formula, symmetry, case, theory, remark, result
Ni2HfZrS6, I41md, -, r²SCAN+rVV10, -, maximum on-site magnetic moment 1.29 Bohr magnetons; magnetic polarization J 0.00 T; energy gain of the FM state over the most stable alternative spin configuration -63 meV per magnetic atom
tetragonal Au1 Pd2 Pt1, No. 123, -, HSEsol, -, B0 217 GPa
monoclinic Ag1 Ga1 Mg1 Se3, No. 8, -, r²SCAN+rVV10, -, electron DOS effective mass 0.15 mₑ; effective density of states at the conduction band edge at 300 K 1.5e+18 per cm³; CB1–CB2 separation 1.95 eV; effective mass of a hole (m*h) 0.81 mₑ; valence-band density-of-states effective mass 1.9 mₑ; VB effective density of states at 300 K 6.3e+19 per cm³
orthorhombic Ag2 Cl3 K1, No. 63, -, r²SCAN+rVV10, -, splitting of the top two valence bands 0.00 eV
monoclinic Ag1 As2 O6, No. 12, -, r²SCAN shifted to the HSE06 gap, -, calculated energy difference ΔE (absorption onset minus band gap) 0.45 eV; photon energy hν at the 10 per micron onset of direct absorption 2.20 eV; theoretical maximum power conversion efficiency of a 0.5 μm thick solar cell from direct absorption 16.9 %
rhombohedral Au1 C1 Mo2, No. 166, in the Nb2AuC lattice, r²SCAN+SOC, -, DOS near EF (about ±0.2 eV) 0.670 states/eV per atom; Fermi velocity averaged over the Fermi surface 3.863 10⁵ m/s
triclinic C12H9Br2IN2Zn, No. 2, -, r²SCAN+rVV10, -, zinc electric field gradient (Vzz) 3.95 ×10²¹ V/m²; electric field gradient asymmetry η at the zinc nucleus 0.95; unsigned quadrupole coupling constant (QCC) of Zn 11.7 MHz; highest nuclear quadrupole resonance frequency of zinc 3.11 MHz; iodine electric field gradient (Vzz) 109 ×10²¹ V/m²; electric field gradient asymmetry η at the iodine nucleus 0.10
rhombohedral C1 Hf2 N1 Zr1, No. 160, -, optB86b-vdW, doubtful: it includes the strain energy of another functional's geometry, enthalpy of formation -1.26 eV atom⁻¹
monoclinic Ag1 In1 S1 Se1(110) slab, No. 9, "top layer S, then In, S and In, from the bulk band edges", DFT-HSE06, -, surface IP 6.38 eV
tetragonal Cu4 Ge1, No. 87, -, DFT-r2SCAN, -, elastic stiffness constant C11 205 GPa; elastic stiffness constant C12 123 GPa; elastic stiffness constant C13 120 GPa; elastic stiffness constant C33 195 GPa; elastic stiffness constant C44 67.8 GPa; elastic stiffness constant C66 64.8 GPa
Sr3Pd2As4, C2/m, -, DFT-r2SCAN, -, average Bader charge of Sr 1.44 e; average Bader charge of Pd -0.64 e; average Bader charge of As -0.76 e
Sc6Co2H, P21/c, -, DFT-r2SCAN, -, mean screening shift of the Sc 2p3/2 core level 0.18 eV